Formula; Symmetry; Method; Volume of the conventional unit cell [Å³]; Number of formula units Z; Volume per atom [Å³]
orthorhombic SiGe; Iba2, No. 45; GFN1-xTB (tight binding); 340.6; 8; 21.29